Simulation summary

Q: What does HSE06 give for ordered GeTe₀.₈₇₅Se₀.₁₂₅ (R3m)?
A: The theoretical band-gap energy (incl. SOC) is 0.53 eV.

Q: What does r2SCAN+rVV10 give for ZrBi2 (C2/m)?
A: The theoretical band-gap energy (incl. SOC) is 0.00 eV.

Task: estimate the r²SCAN result for Pt₆NiV (P4/mmm).
Answer: theoretical band-gap energy (incl. SOC) 0.00 eV

Q: What does r²SCAN give for ZnAuRhHf (I4̄m2)?
A: The theoretical band-gap energy (incl. SOC) is 0.00 eV.

Task: estimate the r²SCAN result for Au₃Ag₄Pt (C2/m).
Answer: theoretical band-gap energy (incl. SOC) 0.00 eV

Task: estimate the r²SCAN result for AuTi₃N (Cmcm).
Answer: theoretical band-gap energy (incl. SOC) 0.00 eV

Q: What does r2SCAN+rVV10 give for LuCmSe3 (Cmcm)?
A: The theoretical band-gap energy (incl. SOC) is 0.72 eV.

Q: What does r²SCAN give for Sn₂Cr₃Se₈ (C2/m)?
A: The theoretical band-gap energy (incl. SOC) is 0.00 eV.

Task: estimate the HSE06 result for Au₂ScRbSb₂ (P3̄m1).
Answer: theoretical band-gap energy (incl. SOC) 0.00 eV

Task: estimate the r2SCAN+rVV10 result for K3As2Te4 (C2/c).
Answer: theoretical band-gap energy (incl. SOC) 0.00 eV

Task: estimate the r²SCAN result for Pd₂HfLa (R3̄m).
Answer: theoretical band-gap energy (incl. SOC) 0.00 eV

Task: estimate the r²SCAN result for In₆AuCa (P4/mmm).
Answer: theoretical band-gap energy (incl. SOC) 0.00 eV

Q: What does r²SCAN give for Mo₂Nb₃Hf (P4/mmm)?
A: The theoretical band-gap energy (incl. SOC) is 0.00 eV.

Task: estimate the HSE06 result for GaN (F4̄3m).
Answer: theoretical fundamental gap including SOC 3.03 eV
Experimentally, it has a band gap of 3.27 eV (sphalerite).

Q: What does r²SCAN give for Zn₄Cu₂Pt₃ (C2/m)?
A: The theoretical band-gap energy (incl. SOC) is 0.00 eV.

Q: What does HSE06 give for PtRhP (Pcca)?
A: The theoretical band-gap energy (incl. SOC) is 0.00 eV.

Q: What does r²SCAN give for Hf4IrAu (P4/mmm)?
A: The theoretical band-gap energy (incl. SOC) is 0.00 eV.

Task: estimate the HSE06 result for ordered Cs₀.₃₇₅Rb₀.₅Na₀.₁₂₅Br (R3̄m).
Answer: theoretical band-gap energy (incl. SOC) 5.12 eV

Task: estimate the HSE06 result for a random mixed crystal of MoO₀.₂₅₆S₁.₇₄₄ (R3m).
Answer: theoretical band-gap energy (incl. SOC) 1.43 eV, theoretical minimum direct band gap over the sampled k-points 2.22 eV and theoretical bowing constant of the band gap -0.37 eV

Q: What does r2SCAN+rVV10 give for AuIrBa₄ (C2/c)?
A: The theoretical band-gap energy (incl. SOC) is 0.00 eV.

Task: estimate the r²SCAN result for Hf2TaInC2 (P63/mmc).
Answer: theoretical band-gap energy (incl. SOC) 0.00 eV

Task: estimate the HSE06 result for GaCu₂TeSe₂ (Cc).
Answer: theoretical band-gap energy (incl. SOC) 0.00 eV

Task: estimate the HSE06 result for AuSr₄N₂ (Cmcm).
Answer: theoretical band-gap energy (incl. SOC) 0.00 eV

Task: estimate the HSE06 result for Ta₄FeCoO₁₂ (Cmmm).
Answer: theoretical band-gap energy (incl. SOC) 2.57 eV

Q: What does r²SCAN give for Ir₂Ce₃B₂N₃ (I4/mmm)?
A: The theoretical band-gap energy (incl. SOC) is 0.00 eV.

Task: estimate the r²SCAN result for Cr4RhIr7 (P-1).
Answer: theoretical band-gap energy (incl. SOC) 0.00 eV

Q: What does r²SCAN give for B2 TlNd (remark: 4f levels left out)?
A: The theoretical band-gap energy (incl. SOC) is 0.00 eV.

Task: estimate the r²SCAN result for MgPt3 (Cmmm).
Answer: theoretical band-gap energy (incl. SOC) 0.00 eV

Q: What does r²SCAN give for RuHf₆N (P1̄)?
A: The theoretical band-gap energy (incl. SOC) is 0.00 eV.

Task: estimate the r²SCAN result for PtIr₅W₂ (Amm2).
Answer: theoretical band-gap energy (incl. SOC) 0.00 eV

Q: What does r²SCAN give for Sn₄PdRhCa₂ (Amm2)?
A: The theoretical band-gap energy (incl. SOC) is 0.00 eV.

Task: estimate the HSE06 result for TaTi₂ScN₄ (P2/m).
Answer: theoretical band-gap energy (incl. SOC) 0.00 eV